ordered Fe3Ga0.5Al0.5 (P4/mmm) by PBEsol => DOS near EF (about ±0.4 eV) 0.708 states/eV per atom, spin polarization near the Fermi level -16.91 %, GH 62.72 GPa, isotropic Young's modulus in the Voigt–Reuss–Hill (VRH) scheme 168.9 GPa, elastic stiffness constant C11 205.2 GPa, elastic stiffness constant C12 173.3 GPa
Ta3N2S (P6_3/mmc) by r2SCAN => DOS near EF (about ±0.4 eV) 0.499 states/eV per atom
CaRhAl5 (P4/mmm) by SOGGA11 => DOS near EF (about ±0.4 eV) 0.362 states/eV per atom
Ni6HfGe6 (P6/mmm), -0.75% biaxial strain in the (0001) plane by r2SCAN+SOC => DOS near EF (about ±0.4 eV) 0.550 states/eV per atom, E_strained − E_unstrained 1.446 meV atom⁻¹, mean in-plane stress σ∥ (positive = tensile) -2.412 GPa
TaMo2VS8 (P3m1) by r2SCAN-L => DOS near EF (about ±0.4 eV) 0.228 states/eV per atom, spin polarization near the Fermi level -29.19 %, largest local magnetic moment (spin contribution) 0.952 μ_B
NbZr4N4 (I4/m) by PBEsol => DOS near EF (about ±0.4 eV) 0.352 states/eV per atom
C10H4Sb2S2 (P21/c) by r2SCAN+D3(BJ) => DOS near EF (about ±0.4 eV) 0.084 states/eV per atom
V2RuIrRh8 (C2/m), +3.6% shear strain between [100] and [010] by HSE06 => DOS near EF (about ±0.4 eV) 0.615 states/eV per atom
W3NbSe7Te (P3m1), +3% uniaxial strain along [1-100], other dimensions held by r2SCAN => DOS near EF (about ±0.4 eV) 0.234 states/eV per atom
Pb3Nb2SnO9 (P-3m1) by PBEsol => DOS near EF (about ±0.4 eV) 0.351 states/eV per atom
CoLaBC (P4/nmm), neutral B vacancy, 32-atom cell by PBEsol => DOS near EF (about ±0.4 eV) 0.724 states/eV per atom, net spin magnetic moment per cell 0.000 μ_B, largest local magnetic moment (spin contribution) 0.000 μ_B
Ge4SSe7 (P3m1), on the lattice of Sn4SSe7 by LDA => DOS near EF (about ±0.4 eV) 0.551 states/eV per atom
ordered SrGa0.5Al3.5 (P-4m2) by optB88-vdW => DOS near EF (about ±0.4 eV) 0.261 states/eV per atom
TaHfVC3 (P3m1), neutral antisite Ta on the vanadium sublattice, 24-atom cell by r2SCAN => DOS near EF (about ±0.4 eV) 0.302 states/eV per atom
HfTaTeSSe2 (C2/m), +0.8% biaxial strain in the (010) plane by rev-vdW-DF2 => DOS near EF (about ±0.4 eV) 0.409 states/eV per atom, E_strained − E_unstrained 0.701 meV atom⁻¹, mean in-plane stress σ∥ (positive = tensile) 0.628 GPa
Al3RuTa2 (P6_3/mmc), neutral antisite Ta on the Ru sublattice, 36-atom cell by HSE06 => DOS near EF (about ±0.4 eV) 0.488 states/eV per atom
NiLa2Si3 (P-62m) by PBEsol => DOS near EF (about ±0.4 eV) 0.481 states/eV per atom
GaAgSc (P-6m2), neutral interstitial H, 36-atom cell by PBEsol => DOS near EF (about ±0.4 eV) 0.588 states/eV per atom
ordered Hf0.5Zr1.5CN (Pmm2), Mo-on-Zr substitution (site 3 of 3), 1 in 12 by BLYP => DOS near EF (about ±0.4 eV) 0.266 states/eV per atom
Co3FeB2 (Fmm2) by PBEsol => DOS near EF (about ±0.4 eV) 0.965 states/eV per atom, spin polarization near the Fermi level -44.82 %, frequency of the highest optical mode at Γ in the computed cell 555.3 cm-1, largest local magnetic moment (spin contribution) 1.912 μ_B
ZrY3As4 (Cmmm) by r2SCAN => DOS near EF (about ±0.4 eV) 0.249 states/eV per atom
AuGa2Se4 (P-42m), neutral Se vacancy, 28-atom cell by HSE06 => DOS near EF (about ±0.4 eV) 0.294 states/eV per atom
Nb3Rh (Pm-3n) by HSE06 => DOS near EF (about ±0.4 eV) 0.560 states/eV per atom
Ge3Sb2S6 (R3m) by rVV10 => DOS near EF (about ±0.4 eV) 0.200 states/eV per atom, GH 16.21 GPa, isotropic Young's modulus in the Voigt–Reuss–Hill (VRH) scheme 41.84 GPa, elastic stiffness constant C11 65.54 GPa, elastic stiffness constant C12 27.39 GPa, elastic stiffness constant C13 22.42 GPa